DFT results

r2SCAN run on ZnNa₂B₆O₁₁ (C2/c, #15) finished: largest linear electro-optic coefficient = 0.00 pm/V, max. electro-optic FOM (n³r) = 0.00 pm/V, maximum electro-optic figure of merit n³r/ε (ε along the field) = 0.00 pm/V
r2SCAN and r2SCAN+rVV10 run on MgSrBaAsP (Cmc2₁, #36) finished: largest linear electro-optic coefficient = 4.17 pm/V, max. electro-optic FOM (n³r) = 87.4 pm/V, maximum electro-optic figure of merit n³r/ε (ε along the field) = 5.98 pm/V